Computed values

Task: estimate the r2SCAN result for RuIrCuPt (No. 99) (remark: without LO-TO splitting).
Answer: highest Γ-point phonon frequency 253 1/cm

Task: estimate the PET-OMAD-S (machine-learned potential) result for Li2CuAs (No. 194) (remark: without LO-TO splitting).
Answer: highest Γ-point phonon frequency 421 1/cm

Task: estimate the SevenNet-l3i5 (machine-learned potential) result for LaGa3B4O12 (R32) (remark: without LO-TO splitting).
Answer: highest Γ-point phonon frequency 1286 1/cm

Q: What does r2SCAN give for TiO2 (Cmmm) (remark: without LO-TO splitting)?
A: The highest Γ-point phonon frequency is 896 1/cm.
Measurements on TiO2 (rutile, P42/mnm) find a highest zone-centre phonon of 24.78 THz, or 826.6 cm⁻¹ (B2g mode, Raman scattering).

Task: estimate the PBEsol result for TiTa2 (No. 63) (remark: without LO-TO splitting).
Answer: highest Γ-point phonon frequency 216 1/cm

Task: estimate the PET-OMAD-S (machine-learned potential) result for InAl2N3 (No. 156) (remark: without LO-TO splitting).
Answer: highest Γ-point phonon frequency 777 1/cm

Q: What does r2SCAN give for HfWC (P3m1) (remark: without LO-TO splitting)?
A: The highest Γ-point phonon frequency is 645 1/cm.

Q: What does PBEsol give for a sheet of ordered W0.5Mo0.5S2 (+0.8% uniaxial strain along the shortest lattice vector) (remark: without LO-TO splitting)?
A: The highest Γ-point phonon frequency is 458 1/cm.